DFT-LDA gives chalcopyrite CuAlSe2 (I-42d) (+0.75% uniaxial strain along [110]) an energy relative to the unstrained structure of 0.312 meV per atom and a stress along the uniaxial loading direction (positive for tension) of 0.642 GPa.

r2SCAN+D3(BJ) gives TiNBr (titanium nitride bromide) (No. 166) (uniaxial [11$\bar{2}$0] strain of -2%) an energy relative to the unstrained structure of 3.006 meV per atom and a stress along the uniaxial loading direction (positive for tension) of -3.031 GPa.

PET-OMat-S (machine-learned potential) gives hexagonal magnesium boron nitride ((0001)-plane biaxial strain: -3%) an energy relative to the unstrained structure of 15.88 meV per atom and an average in-plane stress (tensile positive) of -7.122 GPa.

PET-MAD-S 1.6 (machine-learned potential) gives Sn2PbSi5 (P-42m) (-0.75% uniaxial strain along [001]) an energy relative to the unstrained structure of 0.276 meV per atom and a stress along the uniaxial loading direction (positive for tension) of -0.458 GPa.

OFR2 gives CdLa$_{3}$O (No. 221) (uniaxial [110] strain of +2%) an energy relative to the unstrained structure of 2.791 meV per atom and a stress along the uniaxial loading direction (positive for tension) of 1.791 GPa.

GFN1-xTB (tight binding) predicts that Al$_{4}$P$_{3}$As (No. 121) (uniaxial [001] strain of +2.4%) has an energy relative to the unstrained structure of 2.497 meV per atom and a stress along the uniaxial loading direction (positive for tension) of 1.599 GPa.

WC predicts that wurtzite BAs (P63mc) (-4.5% uniaxial strain along [0001], other dimensions held) has an energy relative to the unstrained structure of 35.73 meV per atom and a stress along the uniaxial loading direction (positive for tension) of -19.41 GPa.

PET-MAD-S 1.6+D3(BJ) (machine-learned potential) gives Ga$_{4}$Al$_{4}$Sb$_{5}$As$_{3}$ (No. 156) (-2.25% biaxial (11$\bar{2}$0) strain at constant perpendicular cell length) an energy relative to the unstrained structure of 12.52 meV per atom and an average in-plane stress (tensile positive) of -3.554 GPa.

r²SCAN gives LaAuSn (No. 186) ((0001)-plane biaxial strain: +2%) an energy relative to the unstrained structure of 7.858 meV per atom and an average in-plane stress (tensile positive) of 2.368 GPa.

PET-MAD-S 1.6 (machine-learned potential) gives TaVWRu (No. 99) (uniaxial [110] strain of -4.5%) an energy relative to the unstrained structure of 24.62 meV per atom and a stress along the uniaxial loading direction (positive for tension) of -11.56 GPa.

r²SCAN predicts that Ti2Ge5C7 (R3m) (+2.4% biaxial strain in the (0001) plane) has an energy relative to the unstrained structure of 17.74 meV per atom and an average in-plane stress (tensile positive) of 9.200 GPa.

r²SCAN predicts that Ba$_{3}$Lu$_{4}$O$_{9}$ (No. 146) ((10$\bar{1}$0)-plane biaxial strain: +2.4%) (remark: doubtful: two programs disagree under PBEsol) has an energy relative to the unstrained structure of 12.82 meV per atom.

DFT-LDA gives AuGaTe$_{2}$ (No. 122) (uniaxial [110] strain of +2.4%) an energy relative to the unstrained structure of 3.157 meV per atom and a stress along the uniaxial loading direction (positive for tension) of 1.487 GPa.

r²SCAN gives Sr$_{2}$Ca$_{2}$SbBiO (No. 107) (uniaxial [001] strain of +2%) an energy relative to the unstrained structure of 2.404 meV per atom and a stress along the uniaxial loading direction (positive for tension) of 1.312 GPa.

PET-OMat-S (machine-learned potential) predicts that MoCrSb$_{4}$ (No. 8) ((001)-plane biaxial strain: -1.2%) has an energy relative to the unstrained structure of 3.490 meV per atom and an average in-plane stress (tensile positive) of -2.363 GPa.

mBEEF gives cubic perovskite strontium titanate ((111)-plane biaxial strain: +2.4%) an energy relative to the unstrained structure of 14.95 meV per atom and an average in-plane stress (tensile positive) of 8.563 GPa.

GGA-PBEsol gives Ta$_{2}$PtPd (No. 65) ((001)-plane biaxial strain: +1.5%) (remark: doubtful) an energy relative to the unstrained structure of 11.11 meV per atom.

PET-OMat-S (machine-learned potential) gives Ba4Pt2ZnCuSb4 (Imm2) (-2% uniaxial strain along [001]) an energy relative to the unstrained structure of 2.359 meV per atom and a stress along the uniaxial loading direction (positive for tension) of -1.249 GPa.

r2SCAN+D3(BJ) predicts that KSbI$_{4}$ (No. 12) ((100)-plane biaxial strain: -0.75%) has an energy relative to the unstrained structure of 0.379 meV per atom and an average in-plane stress (tensile positive) of -0.175 GPa.

GGA-PBEsol predicts that wurtzite gallium phosphide (+3% biaxial (11$\bar{2}$0) strain at constant perpendicular cell length) has an energy relative to the unstrained structure of 20.97 meV per atom and an average in-plane stress (tensile positive) of 5.553 GPa.

MACE-MPA-0 (machine-learned potential) predicts that U$_{2}$BiN$_{2}$ (No. 139) ((001)-plane biaxial strain: +2.4%) has an energy relative to the unstrained structure of 12.01 meV per atom and an average in-plane stress (tensile positive) of 4.067 GPa.

HSE predicts that HfPtPdCu (No. 119) ((001)-plane biaxial strain: +2.4%) (remark: doubtful) has an energy relative to the unstrained structure of 10.61 meV per atom.

PET-OMAD-S (machine-learned potential) gives C54 RuAl$_{2}$ ((001)-plane biaxial strain: -2%) an energy relative to the unstrained structure of 12.24 meV per atom and an average in-plane stress (tensile positive) of -7.460 GPa.

PET-OMat-S (machine-learned potential) gives Zn$_{4}$SeS$_{2}$Te (No. 8) (uniaxial [100] strain of +3.6%) an energy relative to the unstrained structure of 6.416 meV per atom and a stress along the uniaxial loading direction (positive for tension) of 2.511 GPa.

r²SCAN gives Sr$_{4}$GeTeI$_{2}$ (No. 10) (uniaxial [100] strain of -1.5%) an energy relative to the unstrained structure of 1.096 meV per atom and a stress along the uniaxial loading direction (positive for tension) of -0.600 GPa.

GGA-PBEsol gives Mg2AsP7 (P1) (-3% uniaxial strain along [001], other dimensions held) an energy relative to the unstrained structure of 7.538 meV per atom and a stress along the uniaxial loading direction (positive for tension) of -4.096 GPa.

PET-OMat-S (machine-learned potential) gives Nb3Sb (Pm-3n) (+2% uniaxial strain along [001]) an energy relative to the unstrained structure of 3.397 meV per atom and a stress along the uniaxial loading direction (positive for tension) of 2.949 GPa.

SevenNet-l3i5 (machine-learned potential) predicts that In$_{5}$AlP$_{4}$Sb$_{2}$ (No. 156) (uniaxial [1$\bar{1}$00] strain of -0.75%) has an energy relative to the unstrained structure of 0.313 meV per atom and a stress along the uniaxial loading direction (positive for tension) of -0.467 GPa.

PET-OMat-S (machine-learned potential) gives Cu$_{2}$In$_{2}$Te$_{3}$S (No. 5) (uniaxial [001] strain of +1.6%) an energy relative to the unstrained structure of 0.754 meV per atom and a stress along the uniaxial loading direction (positive for tension) of 0.537 GPa.

rMS-RPBEl predicts that GaAl$_{2}$N$_{3}$ (No. 164) (+3.6% [0001]/[1$\bar{1}$00] shear strain) has an energy relative to the unstrained structure of 5.412 meV per atom and a shearing stress (τ) of 5.219 GPa.

r²SCAN gives tetragonal Al1 Cu2 Sc1 Se4 (#121) ((001) in-plane biaxial strain of +1.5%) an energy relative to the unstrained structure of 2.276 meV per atom and an average in-plane stress (tensile positive) of 1.059 GPa.

r²SCAN gives Be$_{2}$SnSiAs$_{4}$ (No. 82) ((110)-plane biaxial strain: -1.6%) an energy relative to the unstrained structure of 5.784 meV per atom and an average in-plane stress (tensile positive) of -2.883 GPa.